Simulation summary

compound	symmetry	system	functional	result
Sr-doped Ga22In14N36 layer with a thickness of 4 nm	-	-	HSE06 with charge correction, with the valence edge from PBE+U shifted to HSE06	trap energy E_T − E_V 0.8099 eV
Li2K2GeO4	P-1, triclinic	-	r²SCAN	ρ_calc 3.05 g/cc; energy relative to competing phases 2 meV/atom; crystal binding energy relative to isolated atoms 4.24 eV/atom
1T-PdTe2	-	-	PBEsol	basal-plane ρλ 11.89 10⁻¹⁶ Ω m²; c-axis resistivity scaling figure of merit (ρ_0λ) 13.42 10⁻¹⁶ Ω m²
Zr3Si5C8	P3m1, trigonal	-1% uniaxial strain along [0001]	RPBE	calculated band gap E_g 0.90 eV